Simulation summary

Task: estimate the r²SCAN result for cubic Co1 Cr4 Mn1 S8 (F-43m).
Answer: electron DOS mass m_de 1.9 m₀, effective DOS N_c (T = 300 K) 6.7e+19 cm^-3, separation between the lowest conduction band and the next one of the same spin 0.04 eV, energy separation to the opposite-spin conduction band minimum 0.44 eV, m_h 1.9 m₀ and DOS effective mass m*_DOS (holes) 8.0 m₀

Q: What does r²SCAN give for orthorhombic Gd2 O1 Se2 (Pnma)?
A: The B/G ratio is 2.25, the longitudinal sound velocity v_L is 3.97 km/s, the sound velocity v_T (shear mode) is 2.10 km/s, the mean sound speed is 2.34 km/s, the T_Debye is 247 K and the κ_min is 0.57 W m⁻¹ K⁻¹.